Computed values

C54 Si₂Ti (111) surface by r²SCAN (remark: on (111), nearest to Ti) → Ea(H₂(g) dissociative adsorption, r2SCAN) 0.16 eV, r2SCAN saddle-point energy for H₂ dissociation 0.07 eV
D022 TiAl3 in I4/mmm, (112) surface by r²SCAN (remark: on (112), with the saddle 0.30 eV below the gas) → Ea(H₂(g) dissociative adsorption, r2SCAN) 0 eV